Hf$_2$ON$_2$ in P1; DFT-r2SCAN; hole mass 15° off the ab-plane normal 1.6 m_e; m*$_h$ (14° off [1$\bar{1}$0]) 2.1 m_e; m*$_h$ (4° off [110]) 5.8 m_e
ordered Mg$_{0.25}$Zn$_{0.75}$S$_{0.5}$Te$_{0.5}$ in C2; PBEsol+D3(BJ)+U; reciprocal of the direction-averaged inverse hole effective mass 0.384 m_e
Nb$_3$ZnN in Cmcm; DFT-r2SCAN; atomic volume 14 Å³/atom
Nb$_3$Al$_2$N in P4$_1$32; DFT-r2SCAN; Nb-projected mean phonon frequency 194 1/cm; Al-projected mean phonon frequency 302 1/cm; N-projected mean phonon frequency 512 1/cm
monoclinic Ni$_3$Sn$_4$ (100)/orthorhombic GeAsSe (001) stack; r2SCAN+rVV10; minimum atom–atom distance between film and substrate 2.25 Å
cubic SrF$_2$ (111)/orthorhombic PbBr$_2$ (001) interface; r2SCAN+rVV10 with HSE06 band edges; valence band offset ΔE$_v$ (positive if lower in PbBr$_2$) -2.91 eV; conduction band offset ΔE$_c$ (positive if lower in PbBr$_2$) 2.65 eV
ordered Mg$_{0.5}$Hg$_{0.5}$Se in P$\bar{4}$m2, Hg$_{Mg}$; DFT-HSE06 (remark: further charges may be stable); charge-state transition level (+2/0) referenced to the VBM 0.06 eV; charge-state transition level (+2/0) under the CBM 1.45 eV
ordered Cu$_2$Zn$_{0.5}$Cd$_{0.5}$SiS$_2$Se$_2$ in P1, under uniaxial strain of -1% in the [010] direction; DFT (LDA); calculated E$_{gap}$ 0.8 eV
YTaSn in P4/nmm; DFT-r2SCAN; DOS at the Fermi level (SOC included) 0.40 per eV per atom
Na$_4$Dy$_3$PuS$_8$ in R$\bar{3}$m; DFT-r2SCAN; atomic volume 23 Å³/atom
CuScOS in P4/nmm; DFT-r2SCAN; d$_{NN}$(Sc–O) 2.08 Å; d$_{NN}$(Cu–S) 2.39 Å
Ca$_2$Mg$_3$Ni$_2$ in C2/m; DFT-r2SCAN; stiffness coefficient c$_{46}$ 1.6 GPa